Calculated properties

| Formula | Space group | System | Functional | Formation enthalpy [eV] |
|---|---|---|---|---|
| Al3TiN4 | Pm-3m | neutral N vacancy, site 3d at 0.5 0 0, N-rich | r2SCAN meta-GGA | 3.73 |